When CsRbSn2O3 (space group R-3m, No. 166) (at 6 GPa) is calculated with DD-r²SCANH, the calculated direct gap Eg,dir is 1.785 eV. We ran HSE06 hybrid DFT on SrMgSCl2 (space group P2/m, No. 10) and found that its calculated direct gap Eg,dir is 4.170 eV and its hole conductivity effective mass (directional harmonic mean) is 0.952 m0. When BiSF (space group Pnma) is calculated with rev-vdW-DF2, the calculated direct gap Eg,dir is 1.946 eV. We ran HISS on ordered Hf0.6Ti0.4SSe (space group Cm, No. 8) (biaxial ε∥ = -3%, (010) plane) and found that its calculated direct gap Eg,dir is 0.915 eV.